At the r2SCAN with HSE06 band edges level, a Sr-on-Sc antisite defect (SrSc) in GaScSr2S5 (space group Cmc2_1, #36) (growth conditions most conducive to defect formation) (remark: further charges may be stable) shows a defect formation energy at the valence band maximum (q = +1) of 1.91 eV, a defect formation energy at the valence band maximum (q = 0) of 1.69 eV and a defect formation energy at the valence band maximum (q = -1) of 2.24 eV.